DFT results

| Compound | Symmetry | Functional | Remark | Result |
|---|---|---|---|---|
| CsRb2Cl3 | P-3m1 | LDA | doubtful: it includes the strain energy of another functional's geometry | enthalpy of formation -2.10 eV/atom |
| NiTa$_{2}$H$_{12}$ | P$\bar{1}$, triclinic | rVV10 | - | mean density of states in a window of roughly ±0.4 eV centred on E$_{F}$ 0.187 states/eV per atom; isotropic shear modulus μ (Hill approximation) 44.69 GPa; isotropic Young's modulus in the Voigt–Reuss–Hill (VRH) scheme 114.7 GPa; VRH Poisson's ratio 0.283; longitudinal wave speed c$_{L}$ in a polycrystal 4.485 km s⁻¹; polycrystalline shear wave velocity 2.468 km s⁻¹ |
| Ba$_{6}$SeS$_{3}$Br$_{2}$ | C2/m, monoclinic | r2SCAN+rVV10 | - | 5d-projected local density of states at the Fermi level per eV per barium atom 0.62; 4p-projected local density of states at the Fermi level per eV per selenium atom 0.041; 3p-projected local density of states at the Fermi level per eV per sulfur atom 0.028; 4p-projected local density of states at the Fermi level per eV per bromine atom 0.027 |
| PtGaSi | P4/nmm | SevenNet-0 (machine-learned potential) | doubtful: it relaxed to a cell whose proportions differ from the given one's by over 8% | volume 17.0 Å3/atom |